DFT results

DFT-PBEsol run on HfZrO4 (I41/a) finished: conventional cell volume = 263.2 Å³, number of atoms in the cell = 24, volume per atom = 10.97 Å³
DFT (LDA) run on SrCdO2 (R-3m, No. 166) finished: unit cell volume (hexagonal axes) = 169.3 Å³, number of formula units Z = 3